Sr₃OS₂ (space group No. 15) was studied in r2SCAN with spin–orbit coupling, where its Eg (r2SCAN+SOC) equals 3.01 eV.